| Formula | Symmetry | Method | Total magnetic moment per atom [μB per atom] |
|---|---|---|---|
| PbBaS2 | P2_1/c, no. 14 | r²SCAN | 0.00 |